Crystal	Symmetry	Method	Result
KSn2As2	R-3m	r2SCAN	conventional cell volume (hexagonal axes, 15 atoms) 428.1 Å³
Nb3Ir5	Amm2	MACE-MPA-0 (machine-learned potential)	volume of the conventional unit cell 249.5 Å³; number of atoms in the cell 16